At the r²SCAN level, BAl2N3 (Cc, monoclinic) (biaxial ε∥ = -1%, (100) plane) shows a minimum optical phonon frequency ω_min at the Γ point (imaginary modes negative) of 257.5 cm⁻¹, a direction-averaged optical dielectric constant of 4.465 and a zero-frequency electronic refractive index (directional average) of 2.113.
At the HSE06+D3(BJ) level, Sr3Bi2S4Te2 (R-3m) shows a minimum optical phonon frequency ω_min at the Γ point (imaginary modes negative) of 26.24 cm⁻¹.
According to GGA-PBEsol, Sc2Se3 (Immm, orthorhombic) ([010] axis strained uniaxially by +1%) has a minimum optical phonon frequency ω_min at the Γ point (imaginary modes negative) of 69.45 cm⁻¹.
At the DFT-LDA level, AgIn2SnBi (P3m1, trigonal) shows a minimum optical phonon frequency ω_min at the Γ point (imaginary modes negative) of 60.60 cm⁻¹.
According to DFT-LDA, L10 NiPt (P4/mmm) (remark: doubtful) has a minimum optical phonon frequency ω_min at the Γ point (imaginary modes negative) of 198.3 cm⁻¹.
At the rev-vdW-DF2 level, HgBr (I4/mmm) shows a minimum optical phonon frequency ω_min at the Γ point (imaginary modes negative) of 33.60 cm⁻¹.
According to PET-OMat-S (machine-learned potential), ordered Hf0.75Zr0.25GeSb (I4mm, tetragonal) (pressurized to 2 GPa) has a minimum optical phonon frequency ω_min at the Γ point (imaginary modes negative) of 77.59 cm⁻¹.
According to GGA-PBEsol, niccolite (NiAs) (biaxial ε∥ = -1.5%, (10-10) plane) has a minimum optical phonon frequency ω_min at the Γ point (imaginary modes negative) of 110.2 cm⁻¹.
According to r²SCAN, CaCdAg4S4 (C2/m, monoclinic) has a minimum optical phonon frequency ω_min at the Γ point (imaginary modes negative) of 33.27 cm⁻¹.
At the vdW-DF-cx level, LiVCoAl (F-43m, cubic) shows a minimum optical phonon frequency ω_min at the Γ point (imaginary modes negative) of 240.8 cm⁻¹.
At the GGA-PBEsol level, HgGa4Bi4Se (R3m) shows a minimum optical phonon frequency ω_min at the Γ point (imaginary modes negative) of 19.40 cm⁻¹ and an in-plane (⊥ c) lattice thermal conductivity at 300 K of 2.919 W/m·K.
At the PBEsol+D3 level, LiLa2CuO2S2 (P-4m2) shows a minimum optical phonon frequency ω_min at the Γ point (imaginary modes negative) of 84.47 cm⁻¹.
According to MACE-MPA-0 (machine-learned potential), MnIrO3 (R-3, rhombohedral) (remark: not the ground state) has a minimum optical phonon frequency ω_min at the Γ point (imaginary modes negative) of 120.8 cm⁻¹.
At the GGA-PBEsol level, TiSi3C4 (R3m) (at 8 GPa) shows a minimum optical phonon frequency ω_min at the Γ point (imaginary modes negative) of 99.32 cm⁻¹, a direction-averaged lattice contribution to the thermal conductivity at 300 K of 130.9 W/m·K, an in-plane (⊥ c) lattice thermal conductivity at 300 K of 178.0 W/m·K and an average lattice thermal conductivity of the isotopically pure crystal at 300 K of 150.4 W/m·K.
According to HSE06+D3(BJ), TlClBr2 (P1, triclinic) has a minimum optical phonon frequency ω_min at the Γ point (imaginary modes negative) of 33.54 cm⁻¹.
According to r²SCAN, Y2SbO2 (I4/mmm, tetragonal) has a minimum optical phonon frequency ω_min at the Γ point (imaginary modes negative) of 67.72 cm⁻¹.
According to PET-OMAD-S (machine-learned potential), La2B3C (Imm2, orthorhombic) has a minimum optical phonon frequency ω_min at the Γ point (imaginary modes negative) of 104.2 cm⁻¹.
According to r²SCAN, Ga3AlN3As (R3m, rhombohedral) has a minimum optical phonon frequency ω_min at the Γ point (imaginary modes negative) of 139.2 cm⁻¹, a direction-averaged lattice contribution to the thermal conductivity at 300 K of 33.84 W/m·K, an in-plane (⊥ c) lattice thermal conductivity at 300 K of 33.48 W/m·K, a c-axis lattice thermal conductivity at 300 K of 34.57 W/m·K and an average lattice thermal conductivity of the isotopically pure crystal at 300 K of 34.65 W/m·K.
At the vdW-DF2 level, Ba3GeN (Pm-3m, cubic) shows a minimum optical phonon frequency ω_min at the Γ point (imaginary modes negative) of 17.71 cm⁻¹.
At the BEEF-vdW level, WMo2Cr (F-43m, cubic) (biaxial ε∥ = -2.25%, (001) plane) shows a minimum optical phonon frequency ω_min at the Γ point (imaginary modes negative) of 175.2 cm⁻¹.
At the HSE level, ordered In0.75Al0.25P0.25As0.75 (R3m, rhombohedral) ([1-100] axis strained by +3%, remaining dimensions unchanged) shows a minimum optical phonon frequency ω_min at the Γ point (imaginary modes negative) of 40.56 cm⁻¹.
According to GGA-PBEsol, TaVAl2 (P4/mmm, tetragonal) has a minimum optical phonon frequency ω_min at the Γ point (imaginary modes negative) of 123.4 cm⁻¹.
According to GGA-PBEsol, Ni5Al2 (R-3m) has a minimum optical phonon frequency ω_min at the Γ point (imaginary modes negative) of 130.0 cm⁻¹.
According to GGA-PBEsol, InZnAs2 (P2/m, monoclinic) has a minimum optical phonon frequency ω_min at the Γ point (imaginary modes negative) of 54.53 cm⁻¹.
At the PET-MAD-S 1.6 (machine-learned potential) level, Ti3Ru2Cu (P4/mmm, tetragonal) shows a minimum optical phonon frequency ω_min at the Γ point (imaginary modes negative) of 95.32 cm⁻¹.
At the r²SCAN level, Al2SSe2 (Cc, monoclinic) (biaxial ε∥ = -1%, (010) plane) shows a minimum optical phonon frequency ω_min at the Γ point (imaginary modes negative) of 74.83 cm⁻¹, a direction-averaged optical dielectric constant of 5.035 and a zero-frequency electronic refractive index (directional average) of 2.244.
At the GGA-PBEsol level, Sc3GaAl2N6 (P3m1, trigonal) shows a minimum optical phonon frequency ω_min at the Γ point (imaginary modes negative) of 75.41 cm⁻¹, a direction-averaged optical dielectric constant of 6.067, a zero-frequency electronic refractive index (directional average) of 2.463 and a signed birefringence (nε − nω) of -0.004.
At the GGA-PBEsol level, ordered Cd0.8Hg0.2S0.2Se0.8 (R3m, rhombohedral) (biaxial ε∥ = -0.8%, (0001) plane) shows a minimum optical phonon frequency ω_min at the Γ point (imaginary modes negative) of 19.91 cm⁻¹.
According to MACE-MPA-0 (machine-learned potential), LaInGeN2O2 (P3m1, trigonal) has a minimum optical phonon frequency ω_min at the Γ point (imaginary modes negative) of 79.49 cm⁻¹.
According to GFN1-xTB (tight binding), ordered GaP0.5As0.25Sb0.25 (P3m1, trigonal) ([1-100] axis strained uniaxially by +1%) has a minimum optical phonon frequency ω_min at the Γ point (imaginary modes negative) of 30.83 cm⁻¹.
According to PET-OMAD-S (machine-learned potential), ordered LiMg0.5Hg0.5Bi (P-4m2, tetragonal) has a minimum optical phonon frequency ω_min at the Γ point (imaginary modes negative) of 24.39 cm⁻¹.
According to PET-OMat-S (machine-learned potential), Fe3GeN (Cmcm, orthorhombic) has a minimum optical phonon frequency ω_min at the Γ point (imaginary modes negative) of 109.0 cm⁻¹.